First-principles data

1. cubic Ti-Ta-W compound TiTa6W (Pm-3): EAM (force field) conventional cell volume (Z = 1) 147.0 Å³
2. trigonal Ir-Rh compound Ir7Rh2 (P-31m): GGA-PBEsol volume of the conventional unit cell (Z = 1) 125.3 Å³, volume per atom 13.92 Å³